First-principles data

Task: estimate the r2SCAN+rVV10 result for Mg6InBi5 (space group P-1).
Answer: energy above hull 122 meV/atom, cohesive energy 2.33 eV/atom, states at Fermi level 0.31 per eV per atom, unenhanced Sommerfeld coefficient 8.6 mJ/(mol K²), density 6.67 g/cm³ and formation energy with spin-orbit coupling -0.137 eV/atom

Q: What does r2SCAN+U give for trigonal Ca2 O3 V1 (space group P-3m1, trigonal)?
A: The isochoric heat capacity (50 K) is 7.8 J/(mol K), the isochoric heat capacity (100 K) is 42.0 J/(mol K), the isochoric heat capacity (200 K) is 97.8 J/(mol K), the isochoric heat capacity (298 K) is 121.8 J/(mol K), the isochoric heat capacity (600 K) is 142.2 J/(mol K) and the isochoric heat capacity (1000 K) is 147.0 J/(mol K).

Task: estimate the DFT (r2SCAN) result for Ca2ZnAl2 (space group C2/m).
Answer: energy above hull 45 meV/atom, cohesive energy 2.85 eV/atom, states at Fermi level 0.60 per eV per atom, unenhanced Sommerfeld coefficient 7.15 mJ/(mol K²) and density 2.75 g/cm³

Task: estimate the r2SCAN+rVV10 result for monoclinic Bi1 In1 Mg2 (space group P2_1/m, monoclinic).
Answer: energy above hull 92 meV/atom, cohesive energy 2.35 eV/atom, states at Fermi level 0.28 per eV per atom, unenhanced Sommerfeld coefficient 2.60 mJ/(mol K²), density 6.12 g/cm³ and formation energy with spin-orbit coupling -0.131 eV/atom

Q: What does DFT (r2SCAN) give for rhombohedral Al6 Ge5 (space group R-3c, rhombohedral)?
A: The isochoric heat capacity (50 K) is 64 J/(mol K), the isochoric heat capacity (100 K) is 146 J/(mol K), the isochoric heat capacity (200 K) is 224 J/(mol K), the isochoric heat capacity (298 K) is 250 J/(mol K), the isochoric heat capacity (600 K) is 267 J/(mol K) and the isochoric heat capacity (1000 K) is 272 J/(mol K).

Task: estimate the r2SCAN, quasi-harmonic to first order, at constant pressure, with the electrons' part, if any result for MnNiAl2 (space group P4/mmm).
Answer: heat capacity at constant pressure at 300 K by r2SCAN 92.0 J/(mol K)

Q: What does DFT (r2SCAN) give for orthorhombic Au6 Sc5 Ti1 (space group Immm, orthorhombic)?
A: The energy above hull is 37 meV/atom, the cohesive energy is 4.55 eV/atom, the states at Fermi level is 0.68 per eV per atom, the unenhanced Sommerfeld coefficient is 19.1 mJ/(mol K²), the density is 10.56 g/cm³ and the formation energy with spin-orbit coupling is -0.807 eV/atom.

Task: estimate the r2SCAN+rVV10 result for amorphous As7S73Te20 (remark: a learned potential made the glass).
Answer: vibrational entropy at 300 K 4.39 k_B per atom and zero-point energy 36.0 meV/atom

Task: estimate the DFT (r2SCAN) result for cubic Co8 Rh1 Se8 (space group Fm-3m, cubic).
Answer: energy above hull 68 meV/atom, cohesive energy 3.98 eV/atom, states at Fermi level 0.45 per eV per atom, unenhanced Sommerfeld coefficient 17.9 mJ/(mol K²) and density 6.94 g/cm³

Q: What does r2SCAN+rVV10 give for FrCuAm2S4 (space group Cmcm)?
A: The energy above hull is 0.0 meV/atom, the states at Fermi level is 0.63 per eV per atom, the unenhanced Sommerfeld coefficient is 11.76 mJ/(mol K²), the density is 7.40 g/cm³ and the formation energy with spin-orbit coupling is -1.674 eV/atom.

Task: estimate the DFT (r2SCAN) result for NiMnPdS4 (space group Imma).
Answer: energy above hull 73 meV/atom, cohesive energy 3.96 eV/atom, states at Fermi level 0.39 per eV per atom, unenhanced Sommerfeld coefficient 6.44 mJ/(mol K²) and density 4.96 g/cm³

Task: estimate the DFT (r2SCAN) result for YAM (Y4Al2O9).
Answer: vibrational entropy (50 K) 14 J/(mol K), vibrational entropy (100 K) 61 J/(mol K), vibrational entropy (200 K) 176 J/(mol K), vibrational entropy (298 K) 276 J/(mol K), vibrational entropy (600 K) 498 J/(mol K) and vibrational entropy (1000 K) 678 J/(mol K)

Q: What does r2SCAN+rVV10 give for monoclinic Hf1 Mn2 Te4 (space group C2/m, monoclinic)?
A: The vibrational entropy (50 K) is 49.7 J/(mol K), the vibrational entropy (100 K) is 128.8 J/(mol K), the vibrational entropy (200 K) is 235.9 J/(mol K), the vibrational entropy (298 K) is 303.1 J/(mol K), the vibrational entropy (600 K) is 422.8 J/(mol K) and the vibrational entropy (1000 K) is 511.7 J/(mol K).

Task: estimate the DFT (r2SCAN) result for Ba2Mg12Ga7 (space group P-3).
Answer: energy above hull 21 meV/atom, cohesive energy 2.36 eV/atom, states at Fermi level 0.45 per eV per atom, unenhanced Sommerfeld coefficient 22.1 mJ/(mol K²) and density 3.58 g/cm³

Task: estimate the r2SCAN+DMFT at 600 K with a fixed double counting result for Ti3AlC2 MAX phase.
Answer: magnetic ions' share of the states at the poorer edge of the gap by DMFT, taken as 0 if there is no gap or a wide band sets it 0.00 % and electronic heat capacity coefficient by DMFT 4.08 mJ/(mol K²)
Measurements on it find a Sommerfeld coefficient of 4.5 mJ/(mol K²) (MAX phase, low-temperature heat capacity).

Task: estimate the DFT (r2SCAN) result for monoclinic Cd1 O6 P2 (space group C2/c, monoclinic).
Answer: isochoric heat capacity (50 K) 31.5 J/(mol K), isochoric heat capacity (100 K) 66.6 J/(mol K), isochoric heat capacity (200 K) 114.3 J/(mol K), isochoric heat capacity (298 K) 144.9 J/(mol K), isochoric heat capacity (600 K) 191.7 J/(mol K) and isochoric heat capacity (1000 K) 210.6 J/(mol K)

Q: What does DFT (r2SCAN) give for orthorhombic Co1 Ru1 (space group Pmma, orthorhombic)?
A: The isochoric heat capacity (50 K) is 8.0 J/(mol K), the isochoric heat capacity (100 K) is 27.2 J/(mol K), the isochoric heat capacity (200 K) is 42.2 J/(mol K), the isochoric heat capacity (298 K) is 46.2 J/(mol K), the isochoric heat capacity (600 K) is 49.0 J/(mol K) and the isochoric heat capacity (1000 K) is 49.6 J/(mol K).

Task: estimate the DFT (r2SCAN) result for MnRu4Ga3 (space group I4/mmm).
Answer: energy above hull 0.0 meV/atom, cohesive energy 4.95 eV/atom, states at Fermi level 0.70 per eV per atom, unenhanced Sommerfeld coefficient 13.20 mJ/(mol K²) and density 10.38 g/cm³

Task: estimate the DFT (r2SCAN) result for Co3PdSb8 (space group P2/m).
Answer: energy above hull 31 meV/atom, cohesive energy 3.37 eV/atom, states at Fermi level 0.26 per eV per atom, unenhanced Sommerfeld coefficient 7.3 mJ/(mol K²), density 8.27 g/cm³ and formation energy with spin-orbit coupling -0.149 eV/atom

Q: What does DFT (r2SCAN) give for tetragonal Ga3 Ti4 V1 (space group I4/mmm, tetragonal)?
A: The energy above hull is 59 meV/atom, the cohesive energy is 4.42 eV/atom, the states at Fermi level is 0.28 per eV per atom, the unenhanced Sommerfeld coefficient is 5.20 mJ/(mol K²) and the density is 6.12 g/cm³.

Q: What does DFT (r2SCAN) give for Sr2ScIrO6 (space group C2/m)?
A: The energy above hull is 0.0 meV/atom, the cohesive energy is 5.82 eV/atom, the states at Fermi level is 0.29 per eV per atom, the unenhanced Sommerfeld coefficient is 6.7 mJ/(mol K²), the density is 6.64 g/cm³ and the formation energy with spin-orbit coupling is -2.660 eV/atom.

Task: estimate the DFT (r2SCAN) result for tetragonal Ga2 Ir1 Pd1 Sr1 (space group P4/nmm, tetragonal).
Answer: energy above hull 33 meV/atom, cohesive energy 4.43 eV/atom, states at Fermi level 0.41 per eV per atom, unenhanced Sommerfeld coefficient 4.80 mJ/(mol K²), density 8.96 g/cm³ and formation energy with spin-orbit coupling -0.676 eV/atom

Task: estimate the DFT (r2SCAN) result for orthorhombic Ca6 Pd5 (space group Immm, orthorhombic).
Answer: energy above hull 28 meV/atom, cohesive energy 3.62 eV/atom, states at Fermi level 0.36 per eV per atom, unenhanced Sommerfeld coefficient 9.3 mJ/(mol K²) and density 4.95 g/cm³

Task: estimate the DFT (r2SCAN) result for monoclinic Cu1 Pd1 Te2 (space group C2/m, monoclinic).
Answer: energy above hull 59 meV/atom, cohesive energy 3.32 eV/atom, states at Fermi level 0.45 per eV per atom, unenhanced Sommerfeld coefficient 4.20 mJ/(mol K²), density 7.78 g/cm³ and formation energy with spin-orbit coupling -0.185 eV/atom